Calculated properties

DFT-PBEsol predicts that NiPtSi<sub>2</sub> (Pmn2<sub>1</sub>) has a unit cell volume (8 atoms) of 107.5 Å³.

r²SCAN0 gives CeNaP<sub>2</sub>Se<sub>6</sub> (P2<sub>1</sub>/c) a unit-cell volume of 1043 Å³ and a number of atoms in the cell of 40.